First-principles data

Compound & Theory & Result \\
\hline
hexagonal NdGa2 (10-12) with an orthorhombic ZrGe2 (010) overlayer & r²SCAN+rVV10 & shortest distance across 2.61 Å \\
tetragonal SnO2 (110) with an orthorhombic LaRh (010) overlayer & r²SCAN+rVV10 & shortest distance across 2.29 Å; interface dipole -3.15 eV \\